Computed values

| Compound | Symmetry | Method | Remark | Result |
|---|---|---|---|---|
| InGa<sub>3</sub>P<sub>3</sub>As | Amm2, #38 | vdW-DF-cx | - | conventional cell volume 365.3 Å³; number of formula units Z 2 |
| Cd<sub>4</sub>Zn<sub>2</sub>Te<sub>5</sub>S | P1, #1 | LDA | - | cell volume 353.9 Å³; number of atoms in the cell 12 |
| YNiBC | P4/nmm, #129 | r2SCAN | - | conventional cell volume 96.32 Å³; number of atoms in the cell 8 |
| Ag<sub>3</sub>SH<sub>2</sub> | Immm, #71 | vdW-DF-cx | doubtful: it relaxed to a cell whose proportions differ from the given one's by over 8% | cell volume (Z = 2) 161.5 Å³ |
| Ag<sub>2</sub>SnBr<sub>6</sub> | Fm-3m, #225 | PET-OMat-S+D3(BJ) (machine-learned potential) | - | unit cell volume 1055 Å³; number of formula units Z 4 |
| Mg<sub>2</sub>SSe | R3m, #160 | PBEsol | - | cell volume (hexagonal axes) 583.2 Å³; number of atoms in the cell 24 |
| Zr<sub>4</sub>SeS | C2/m, #12 | r2SCAN | - | volume of the conventional unit cell 508.8 Å³; number of formula units Z 4 |
| Rb<sub>2</sub>LiBi | Cmcm, #63 | HISS | - | unit cell volume 664.2 Å³; number of formula units Z 4 |
| Ru | Fm-3m, #225 | r2SCAN | - | unit cell volume 54.22 Å³; number of atoms in the cell 4; volume per atom 13.56 Å³ |
| Na<sub>2</sub>SiSeO<sub>6</sub> | R3, #146 | r2SCAN+D4 | - | unit cell volume (hexagonal axes) 312.1 Å³; number of formula units Z 3 |
| AuAl | Pnma | HISS | doubtful: it relaxed to a cell whose proportions differ from the given one's by over 8% | unit-cell volume 136.2 Å³; number of atoms in the cell 8 |
| Y<sub>2</sub>Fe | Pnma, #62 | r2SCAN | - | conventional cell volume 300.4 Å³; number of atoms in the cell 12 |
| CaMnPF | P4/nmm | r2SCAN | - | cell volume (8 atoms) 130.6 Å³; volume per atom 16.33 Å³ |
| Li<sub>4</sub>SrGe<sub>2</sub>O<sub>7</sub> | Cc, #9 | r2SCAN | - | unit cell volume (Z = 4) 645.1 Å³ |
| Cd<sub>2</sub>PbGeP<sub>4</sub> | I-4, #82 | r2SCAN | - | volume of the unit cell 395.4 Å³; number of atoms in the cell 16 |
| Hf<sub>2</sub>SnN MAX phase | - | r2SCAN | - | conventional cell volume 132.8 Å³; number of formula units Z 2; volume per atom 16.60 Å³ |